PtV$_{3}$N (space group Pm$\bar{3}$m) was studied in SevenNet-0 (machine-learned potential), where its volume of the conventional unit cell equals 62.68 Å³, its number of atoms in the cell equals 5 and its volume per atom equals 12.54 Å³.
Within LAK, CuAl (space group R$\bar{3}$m) is found to have a volume of the conventional unit cell (hexagonal axes) of 82.37 Å³, a number of atoms in the cell of 6 and a volume per atom of 13.73 Å³.
L12 FeNi$_{3}$ (space group Pm$\bar{3}$m) was studied in DFT (PBE), where its volume of the conventional unit cell (4 atoms) equals 44.49 Å³.
Pt$_{2}$RaO$_{4}$ (space group P$\bar{1}$) was studied in DFT (r2SCAN), where its volume of the conventional unit cell equals 211.7 Å³ and its number of atoms in the cell equals 14.
Within hybrid DFT (HSE06), Ca3Sc2O6 (space group I4/mmm) is found to have a volume of the conventional unit cell (Z = 2) of 301.6 Å³.
Within DFT (LDA), WSSe (space group R3m) is found to have a volume of the conventional unit cell (hexagonal axes, 9 atoms) of 164.7 Å³.
Mo$_{4}$VS$_{4}$Se$_{6}$ (space group P3m1) was studied in rev-vdW-DF2, where its volume of the conventional unit cell equals 286.4 Å³, its number of atoms in the cell equals 15 and its volume per atom equals 19.09 Å³.
Within r2SCAN+rVV10, N$_{8}$O$_{16}$RhAs$_{7}$F$_{48}$ (space group P$\bar{1}$) is found to have a volume of the conventional unit cell (Z = 1) of 963.2 Å³.
Nb5V2 (space group R-3m) was studied in OFR2, where its volume of the conventional unit cell (hexagonal axes, 21 atoms) equals 344.6 Å³ and its volume per atom equals 16.41 Å³.
ScAgBa$_{2}$O$_{4}$ (space group P4/mmm) was studied in DFT (r2SCAN), where its volume of the conventional unit cell (Z = 1) equals 142.8 Å³.
Within PET-OMat-S (machine-learned potential), PtNi (space group C2/m) is found to have a volume of the conventional unit cell (Z = 2) of 53.27 Å³ and a volume per atom of 13.32 Å³.
Within PBE+D3(BJ), MoTaS$_{4}$ (space group P$\bar{3}$m1) is found to have a volume of the conventional unit cell (Z = 2) of 216.6 Å³ and a volume per atom of 18.05 Å³.
Within DFT (PBEsol), SnSi$_{5}$ (space group Imm2) is found to have a volume of the conventional unit cell of 264.9 Å³, a number of atoms in the cell of 12 and a volume per atom of 22.07 Å³.
VZrF$_{6}$ (space group Fm$\bar{3}$m) was studied in r2SCAN+rVV10, where its volume of the conventional unit cell (Z = 4) equals 535.0 Å³.
CuBaSeF (space group P4/nmm) was studied in DFT (PBEsol), where its volume of the conventional unit cell equals 158.2 Å³, its number of atoms in the cell equals 8 and its volume per atom equals 19.77 Å³.
Within SevenNet-l3i5 (machine-learned potential), CdKRbCsF$_{5}$ (space group Imm2) is found to have a volume of the conventional unit cell (Z = 2) of 385.2 Å³.
Within DFT (r2SCAN), zinc tin phosphide (space group P$\bar{4}$m2) is found to have a volume of the conventional unit cell (4 atoms) of 90.20 Å³.
ZnPbO$_{3}$ (space group R$\bar{3}$) was studied in r2SCAN+rVV10, where its volume of the conventional unit cell (hexagonal axes, Z = 6) equals 364.2 Å³ and its volume per atom equals 12.14 Å³.
Within MACE-MPA-0 (machine-learned potential), Nb$_{2}$PbLi$_{2}$O$_{7}$ (space group I4/mmm) is found to have a volume of the conventional unit cell of 298.9 Å³ and a number of formula units Z of 2.
Within DFT (PBEsol), GaFeMnNb (space group P$\bar{4}$3m) is found to have a volume of the conventional unit cell of 203.3 Å³ and a number of atoms in the cell of 16.
Al$_{3}$Ir$_{4}$Ti (space group I4/mmm) was studied in hybrid DFT (HSE06) (remark: doubtful: it relaxed to a cell whose proportions differ from the given one's by over 8%), where its volume of the conventional unit cell equals 219.6 Å³ and its number of atoms in the cell equals 16.
SiO2 (space group P6222) was studied in SevenNet-0+D3(BJ) (machine-learned potential), where its volume of the conventional unit cell (9 atoms) equals 124.6 Å³.
CH$_{3}$NCl$_{5}$ (space group P$\bar{3}$) was studied in r2SCAN+D4, where its volume of the conventional unit cell equals 382.2 Å³, its number of formula units Z equals 2 and its volume per atom equals 19.11 Å³.
La3Mg4Cu2 (space group P-62m) was studied in DFT (PBE), where its volume of the conventional unit cell (Z = 1) equals 231.8 Å³.
Within r2SCAN+rVV10, Rb$_{5}$I$_{3}$BrCl (space group R3m) is found to have a volume of the conventional unit cell (hexagonal axes) of 1316 Å³, a number of formula units Z of 3 and a volume per atom of 43.87 Å³.
AuZn2 (space group Fm-3m) was studied in DFT (r2SCAN), where its volume of the conventional unit cell (12 atoms) equals 218.2 Å³ and its volume per atom equals 18.18 Å³.
InBa$_{5}$ (space group P4/mmm) was studied in MACE-MPA-0 (machine-learned potential), where its volume of the conventional unit cell (Z = 1) equals 328.6 Å³.
CsCuSe (space group Cmcm) was studied in DFT (PBEsol), where its volume of the conventional unit cell equals 425.1 Å³ and its number of atoms in the cell equals 12.
PtGdCaSi$_{3}$ (space group Fmmm) was studied in PBE+U, where its volume of the conventional unit cell (Z = 8) equals 975.8 Å³ and its volume per atom equals 20.33 Å³.
InZnGd (space group P6$_{3}$/mmc) was studied in DFT (r2SCAN), where its volume of the conventional unit cell (6 atoms) equals 137.5 Å³.
Al$_{2}$PSb (space group R$\bar{3}$m) was studied in DFT (LDA), where its volume of the conventional unit cell (hexagonal axes, 12 atoms) equals 227.2 Å³ and its volume per atom equals 18.93 Å³.
CP$_{2}$ (space group Pa$\bar{3}$) was studied in PBE+D3(BJ), where its volume of the conventional unit cell equals 139.6 Å³ and its number of formula units Z equals 4.